{"formula": "W6AgSe8", "sg": "#148", "xc": "SevenNet-l3i5 (machine-learned potential)", "unit-cell volume (hexagonal axes, 45 atoms) [Å³]": 974.9, "volume per atom [Å³]": 21.66}
{"formula": "Ba7Zn8Hf(CO3)8F16", "sg": "#1", "xc": "DFT (r2SCAN)", "unit-cell volume (Z = 1) [Å³]": 833.3, "volume per atom [Å³]": 13.02}
{"formula": "NbSnS2Se2", "sg": "#156", "xc": "rev-vdW-DF2", "cell volume (Z = 1) [Å³]": 132.6}
{"formula": "MoCrAsP3", "sg": "Cm", "xc": "PET-OMat-S (machine-learned potential)", "conventional cell volume [Å³]": 173.3, "number of atoms in the cell": 12}
{"formula": "C4H22Cl3NdO10", "sg": "#2", "xc": "r2SCAN+rVV10", "cell volume V (80 atoms) [Å³]": 740.8, "volume per atom [Å³]": 9.260}
{"formula": "La2AlTe", "sg": "#12", "xc": "DFT (r2SCAN)", "conventional cell volume [Å³]": 522.4, "number of formula units Z": 4, "volume per atom [Å³]": 32.65}
{"formula": "Sr2Zr2O3Se3", "sg": "Pmmm", "xc": "DFT (PBE)", "unit cell volume [Å³]": 217.1, "number of atoms in the cell": 10}
{"formula": "Li4Pt2SnSi", "sg": "#115", "xc": "DFT (r2SCAN)", "cell volume [Å³]": 113.0, "number of formula units Z": 1}
{"formula": "TaFeGe", "sg": "#189", "xc": "DFT (PBEsol)", "conventional cell volume [Å³]": 123.4, "number of atoms in the cell": 9}
{"formula": "Ag7Cu3", "sg": "#12", "xc": "MACE-MPA-0 (machine-learned potential)", "volume of the unit cell (20 atoms) [Å³]": 325.6, "volume per atom [Å³]": 16.28}
{"formula": "TiTe2", "sg": "#227", "xc": "DFT (r2SCAN)", "unit cell volume (Z = 16) [Å³]": 1368}
{"formula": "SrZn2MoN4", "sg": "#198", "xc": "DFT (r2SCAN)", "volume of the unit cell (Z = 4) [Å³]": 454.4}
{"formula": "Fe3Pd", "sg": "#221", "xc": "DFT-LDA", "remark": "not the ground state; doubtful", "unit cell volume (Z = 1) [Å³]": 44.81}
{"formula": "NiMg", "sg": "Pm-3m", "xc": "PET-MAD-S 1.6 (machine-learned potential)", "volume of the conventional unit cell [Å³]": 27.24, "number of atoms in the cell": 2}
{"formula": "Cu2InGaSeS3", "sg": "#8", "xc": "DFT (r2SCAN)", "volume of the unit cell [Å³]": 329.7, "number of atoms in the cell": 16, "volume per atom [Å³]": 20.61}
{"formula": "SrMgZnGa2", "sg": "I-4m2", "xc": "HISS", "cell volume V (Z = 2) [Å³]": 222.7, "volume per atom [Å³]": 22.27}